trigonal Al2InF9 in No. 150 was studied in r2SCAN meta-GGA, where its largest component of the Pockels tensor equals 0.60 pm/V, its maximum n³r equals 1.71 pm/V and its max. EO figure of merit n³r/εr (εr parallel to the field) equals 0.35 pm/V.